DFT-r2SCAN run on Sr2Rh4Ga3Sn in P-4m2 finished: formation energy relative to the convex hull = 49 meV atom⁻¹, cohesive energy per atom = 4.41 eV per atom, density of states at the Fermi energy = 0.50 per eV per atom, band-structure Sommerfeld coefficient γ_band = 11.8 mJ/(mol K²), mass density = 7.68 g/cm³, ΔEf with SOC = -0.695 eV per atom
DFT-r2SCAN run on CaAu5Zn2 in Immm finished: formation energy relative to the convex hull = 100 meV atom⁻¹, cohesive energy per atom = 3.12 eV per atom, density of states at the Fermi energy = 0.32 per eV per atom, band-structure Sommerfeld coefficient γ_band = 6.08 mJ/(mol K²), mass density = 12.41 g/cm³, ΔEf with SOC = -0.356 eV per atom
DFT-r2SCAN run on Ti6BN3 in P21/m finished: formation energy relative to the convex hull = 98 meV atom⁻¹, cohesive energy per atom = 6.23 eV per atom, density of states at the Fermi energy = 0.51 per eV per atom, band-structure Sommerfeld coefficient γ_band = 12.0 mJ/(mol K²), mass density = 4.96 g/cm³
DFT-r2SCAN run on Ba2SrCu2 in P4/mbm finished: formation energy relative to the convex hull = 96 meV atom⁻¹, cohesive energy per atom = 2.68 eV per atom, density of states at the Fermi energy = 0.51 per eV per atom, band-structure Sommerfeld coefficient γ_band = 6.05 mJ/(mol K²), mass density = 4.58 g/cm³